{"formula": "MgPdGa₆", "sg": "C2/m", "xc": "r2SCAN meta-GGA", "average Bader volume per Mg atom [Å^3]": 6.7, "average Bader volume per Pd atom [Å^3]": 22.6, "average Bader volume per Ga atom [Å^3]": 18.9}
{"formula": "Sr2SnSe3", "sg": "C2/c", "xc": "r2SCAN + SOC", "valence-band spin splitting [meV]": 0.00, "coefficient α of the SOC-induced valence-band spin splitting [eV Å]": 0.00, "conduction-band spin splitting [meV]": 0.00, "spin-splitting parameter α of the conduction band [eV Å]": 0.00}
{"formula": "Na₂MgZr₂Se₆", "sg": "C2/m", "xc": "r2SCAN+rVV10", "magnitude of C_Q(Mg) [MHz]": 1.42, "position of the highest-frequency peak in the magnesium NQR spectrum [MHz]": 0.415, "EFG V_zz (Zr) [×10²¹ V/m²]": -1.03, "electric field gradient asymmetry η at the zirconium nucleus": 0.36, "magnitude of C_Q(Zr) [MHz]": 4.36, "position of the highest-frequency peak in the zirconium NQR spectrum [MHz]": 1.28}
{"formula": "PtAs", "sg": "P3̄m1", "xc": "r2SCAN meta-GGA", "absorptive part of the interband relative permittivity at 3 eV": 10, "absorptive part of the interband relative permittivity at 5 eV": 7.9}
{"formula": "MgFe₃P₂", "sg": "C2/m", "xc": "r2SCAN meta-GGA", "average Bader volume per Mg atom [Å^3]": 5.7, "average Bader volume per Fe atom [Å^3]": 11.7, "average Bader volume per P atom [Å^3]": 18.6}
{"formula": "LaAu₃Al₂", "sg": "Cmmm", "xc": "r2SCAN meta-GGA", "ħω_p [eV]": 5.52, "Fermi velocity v_F (rms) [×10⁵ m/s]": 7.52, "ρ·λ [×10⁻¹⁶ Ω m²]": 12.9, "smallest principal plasma frequency [eV]": 5.04, "largest intraband plasma frequency [eV]": 5.81, "ρ × λ (best axis) [×10⁻¹⁶ Ω m²]": 11.7}
{"formula": "Pd5SnP", "sg": "P4/mmm", "xc": "r2SCAN meta-GGA", "a-axis resistivity at 300 K [uOhm cm]": 22, "c-axis resistivity at 300 K [uOhm cm]": 18}
{"formula": "CsRu(PO₄)₂", "sg": "P3̄", "xc": "r2SCAN meta-GGA", "E_above_hull [meV atom⁻¹]": 0.0, "crystal binding energy relative to isolated atoms [eV per atom]": 5.04, "crystallographic density D_x [g cm⁻³]": 3.77}
{"formula": "CsVSe₃", "sg": "C222₁", "xc": "r2SCAN+rVV10", "interband ε_2 averaged over 800–2500 nm": 4.4}
{"formula": "Ta₂Ni₃S₈", "sg": "Pbam", "xc": "r2SCAN meta-GGA", "EFG V_zz (Ta) [×10²¹ V/m²]": -16.5, "electric field gradient asymmetry η at the tantalum nucleus": 0.21, "magnitude of C_Q(Ta) [MHz]": 1267, "position of the highest-frequency peak in the tantalum NQR spectrum [MHz]": 270}
{"formula": "CsHSe", "sg": "Ama2", "xc": "DFT (PBEsol)", "E_f [eV per atom]": -0.72, "measured": "CsHSe (Pm-3m): formation enthalpy = -36.7 kcal/mol, or -0.53 eV/atom (298 K)"}
{"formula": "wurtzite zinc oxide", "sg": "P6₃mc", "case": "nitrogen-hydrogen pair (N_O–Hᵢ)", "xc": "HSE06 hybrid DFT", "remark": "N_O–H_i(+4) may not be converged; the host may rearrange around N_O(+3)", "binding energy of the complex (N_O••• + Hᵢ• ⇌ (N_O-Hᵢ)••••, > 0 is attractive) [eV]": -1.03}
{"formula": "AuPd4", "sg": "I4/mmm", "xc": "r2SCAN meta-GGA", "lattice parameter along the a axis [Å]": 2.790, "lattice constant c [Å]": 19.82, "crystallographic density D_x [g cm⁻³]": 13.40, "average nearest-neighbor distance [Å]": 2.767, "shortest interatomic distance involving Au [Å]": 2.790}
{"formula": "IGZO", "sg": "P2/m", "case": "gallium-zinc pair (Ga_Zn–Zn_Ga), long-range-ordered alloy", "xc": "HSE06 hybrid DFT", "trap level E_t − E_v (+/0) [eV]": 0.19, "trap depth E_c − E_t (+/0) [eV]": 2.79}
{"formula": "C₁₂H₁₂Cl₂N₂Zn", "sg": "P2₁/m", "xc": "r2SCAN+rVV10 shifted to the HSE06 gap", "direct-transition absorption onset at α = 1 × 10⁴ cm⁻¹ [eV]": 3.77, "computed blueshift of the absorption onset from the bandgap [eV]": 0.02, "direct-transition absorption onset at α = 10 × 10⁴ cm⁻¹ [eV]": 3.83, "coefficient of direct absorption for 589 nm light [per μm]": 0.00, "ideal PCE at 0.5 μm absorber thickness (direct transitions only) [%]": 0.3}
{"formula": "Li₂NpF₈", "sg": "I4/mmm", "xc": "r2SCAN+U", "E_above_hull [meV atom⁻¹]": 145, "crystallographic density D_x [g cm⁻³]": 5.00}
{"formula": "CaInVCl₆", "sg": "P312", "xc": "r2SCAN+U+rVV10", "average partial charge on calcium by Bader partitioning [e]": 1.60, "average partial charge on indium by Bader partitioning [e]": 0.86, "average partial charge on vanadium by Bader partitioning [e]": 1.79, "average partial charge on chlorine by Bader partitioning [e]": -0.71}
{"formula": "BaIn₂P₂", "sg": "P2₁/c", "xc": "r2SCAN+rVV10", "In–P nearest-neighbor distance [Å]": 2.58, "Ba–P nearest-neighbor distance [Å]": 3.19}
{"formula": "Y₃VPd₁₂", "sg": "P4/mmm", "xc": "r2SCAN meta-GGA", "maximum sphere-projected spin moment [Bohr magnetons]": 1.72}
{"formula": "C₂₈H₂₆N₄O₈", "sg": "P1̄", "xc": "r2SCAN+rVV10", "average Bader volume per C atom [Å^3]": 8.9, "average Bader volume per H atom [Å^3]": 5.1, "average Bader volume per O atom [Å^3]": 17.5, "average Bader volume per N atom [Å^3]": 14.5}
{"formula": "Hf₃ZrBN₃", "sg": "Pm3̄m", "xc": "r2SCAN meta-GGA", "average Bader volume per Hf atom [Å^3]": 11.5, "average Bader volume per Zr atom [Å^3]": 11.4, "average Bader volume per B atom [Å^3]": 14.2, "average Bader volume per N atom [Å^3]": 12.6}
{"formula": "CuCrHfS₄ (011)", "sg": "Imma", "case": "top layer half a layer of Cr, then Cu", "xc": "r2SCAN meta-GGA", "computed forbidden gap width at the crystal surface [eV]": 0.00}
{"formula": "K3Ag2HP4O14", "sg": "P-1", "xc": "r2SCAN meta-GGA", "electron effective mass along the a axis [m0]": 1.1}
{"formula": "Ba₄CaBi₂O₂", "sg": "P4/mmm", "xc": "HISS+SOC", "mean atomic volume [Å3/atom]": 32.4}